DFT results

At the a search for surface states (r2SCAN) level, IrSiSe in P21/c shows a calculated portion of the bandgap spanned by surface states of 0.33 eV, a calculated intrusion of filled surface bands into the bulk gap of 0.00 eV and a calculated extent of unoccupied surface states into the band gap of 0.33 eV.